When Li₂Cr₂O₇·2H₂O (C2/c, monoclinic) is calculated with r²SCAN, the stiffness matrix element C44 is 12.0 GPa, the stiffness matrix element C55 is 19.2 GPa, the stiffness matrix element C66 is 12.6 GPa, the stiffness matrix element C15 is -6.9 GPa, the stiffness matrix element C25 is -2.3 GPa and the stiffness matrix element C35 is 1.9 GPa.

When Ca2Ir2Sb (C2/c) is calculated with r²SCAN, the stiffness matrix element C11 is 165 GPa, the stiffness matrix element C12 is 65.7 GPa, the stiffness matrix element C13 is 77.9 GPa, the stiffness matrix element C22 is 119 GPa, the stiffness matrix element C23 is 56.3 GPa and the stiffness matrix element C33 is 151 GPa.

When Ge₃Se₄ (C2/m, monoclinic) is calculated with r²SCAN, the stiffness matrix element C11 is 77.3 GPa, the stiffness matrix element C12 is 36.0 GPa, the stiffness matrix element C13 is 35.8 GPa, the stiffness matrix element C22 is 97.5 GPa, the stiffness matrix element C23 is 30.4 GPa and the stiffness matrix element C33 is 85.1 GPa.

When Ca9Fe2N8 (C2/m) is calculated with r²SCAN, the stiffness matrix element C44 is 48.0 GPa, the stiffness matrix element C55 is 34.2 GPa, the stiffness matrix element C66 is 47.2 GPa, the stiffness matrix element C15 is 10.5 GPa, the stiffness matrix element C25 is -0.1 GPa and the stiffness matrix element C35 is 16.0 GPa.

When InS₆Ti₃ (R-3, rhombohedral) is calculated with r²SCAN, the stiffness matrix element C15 is 1.6 GPa.

When Bi₂NOSr₆ (Fm-3m, cubic) is calculated with r2SCAN+rVV10, the stiffness matrix element C11 is 84.5 GPa, the stiffness matrix element C12 is 27.7 GPa and the stiffness matrix element C44 is 35.5 GPa.

When ordered SnSe₀.₈S₀.₂ (C2/m, monoclinic) is calculated with r2SCAN+rVV10, the stiffness matrix element C44 is 28.2 GPa, the stiffness matrix element C55 is 40.5 GPa, the stiffness matrix element C66 is 58.3 GPa, the stiffness matrix element C15 is -8.5 GPa, the stiffness matrix element C25 is -18.3 GPa and the stiffness matrix element C35 is 26.7 GPa.

When Cu₃Hf₃Ni₂ (P-62m, hexagonal) is calculated with r²SCAN, the stiffness matrix element C11 is 216 GPa, the stiffness matrix element C12 is 96.3 GPa, the stiffness matrix element C13 is 123 GPa, the stiffness matrix element C33 is 207 GPa and the stiffness matrix element C44 is 56.3 GPa.